r²SCAN predicts that Pt₅HgAl₂ (No. 65) has a cell volume (Z = 2) of 247.4 Å³.